| Compound | Symmetry | Case | Theory | Remark | Result |
|---|---|---|---|---|---|
| LiVO(PO4) | Pnma, No. 62 | 600 K | r²SCAN+U | - | 50% quantile of the κL-weighted phonon frequency distribution 90 cm⁻¹; 90% quantile of the κL-weighted phonon frequency distribution 834 cm⁻¹ |
| LaYV2O8 | I-4m2, No. 119 | - | r2SCAN | - | static dielectric constant 12.0 |
| Ba2PdCl6 | P21/c | - | r²SCAN+rVV10 | - | ΔE_hull 13 meV per atom; energy of cohesion 4.11 eV atom⁻¹; crystallographic density Dx 3.94 g cm⁻³ |
| LaRh3Si2 | Imma | - | r2SCAN | - | R at λ = 450 nm 44 %; R at λ = 550 nm 53 %; R at λ = 633 nm 53 %; R at λ = 650 nm 52 % |
| In2BP3 | I-4m2, No. 119 | uniaxial strain ε = +3% along [001] | r2SCAN | - | calculated bandgap energy 0.57 eV |
| Tl4GeS4 | Cc | - | r²SCAN and r²SCAN+rVV10 | - | refractive index n for polarisation along θ = 30° from z, φ = 180° from x 2.702; refractive index n for polarisation along θ = 60° from z, φ = 0° from x 2.778; nb 2.835 |
| SrPd5Bi2 | Immm, No. 71 | - | r2SCAN | - | R at λ = 450 nm 47 %; R at λ = 550 nm 54 %; R at λ = 633 nm 58 %; R at λ = 650 nm 58 % |
| ZnAl2 | P-3m1, No. 164 | gap: HSE06 | r²SCAN+D4, with independent particles | - | thickness for OD 3 at 193 nm 55 nm; index of refraction of the film at 193 nm 0.17; k (film, λ = 193 nm) 2.19 |
| EuAtCl | Pnma, No. 62 | - | r²SCAN+rVV10 | - | ΔE_hull 0.0 meV per atom; crystallographic density Dx 7.06 g cm⁻³; formation energy E_f calculated with spin–orbit coupling (SOC) -2.145 eV atom⁻¹ |
| CaPdAu | Imma, No. 74 | - | r2SCAN | - | elastic tensor component C44 52.1 GPa; elastic tensor component C55 48.8 GPa; elastic tensor component C66 28.6 GPa |
| PaC2 | I4/mmm, No. 139 | (001) slab, terminated by C over Pa | r2SCAN | - | out-of-plane displacement of outer carbon atoms (positive away from the slab centre) -0.04 Å |
| HfZrO4 | P-4m2, No. 115 | Gd_Zr defect | HSE06 | 4f levels left out | transition level (+/−) above Ev 1.12 eV; transition level (+/−) below Ec 4.84 eV |